First-principles data

BiSe3 [P4/mmm] by DFT-LDA -> unit cell volume 98.35 Å³, number of atoms in the cell 4, volume per atom 24.59 Å³
ordered Si0.5Ge0.5O2 [P21] by GGA-PBEsol -> volume of the unit cell (12 atoms) 187.2 Å³
NaAl5Ti2O12 [Pbam] by r²SCAN -> conventional cell volume 406.0 Å³, number of atoms in the cell 40
La2SrSnO6 [R-3] by PBEsol+D3(BJ) -> cell volume (hexagonal axes) 458.6 Å³, number of formula units Z 3
BiTaO4 [Cmmm] by MACE-MPA-0+D3(BJ) (machine-learned potential) -> cell volume V (12 atoms) 172.0 Å³
SrPtAs [Fdd2] by r²SCAN -> volume of the conventional unit cell (Z = 8) 556.3 Å³
B1 ScS by r2SCAN-L -> unit-cell volume (8 atoms) 140.7 Å³
Ga4AlAs3Sb2 [R3m] by GGA-PBEsol -> conventional cell volume (hexagonal axes) 750.7 Å³, number of formula units Z 3
MgZnBe2Te4 [I-4] by r2SCAN+rVV10 -> unit cell volume 420.3 Å³, number of atoms in the cell 16
Zn2PbO4 [Cmmm] by GGA-PBEsol -> unit cell volume 176.2 Å³, number of atoms in the cell 14
Cs8MnSn8I7O48 [P312] by r2SCANh -> unit cell volume (72 atoms) 1314 Å³
LaNi4Zn [Cmmm] by GGA-PBEsol -> cell volume V (12 atoms) 170.3 Å³
NaNi5F12 [Cmmm] by PBE+U -> unit cell volume (36 atoms) 421.6 Å³
Sc6TeS12 [R-3] by HSE -> conventional cell volume (hexagonal axes, 57 atoms) 1180 Å³
RuPt5GeSi5 [Pm] by GGA-PBE -> cell volume V (Z = 1) 177.9 Å³
VW6Mo [Cmmm] by r²SCAN -> conventional cell volume 248.8 Å³, number of atoms in the cell 16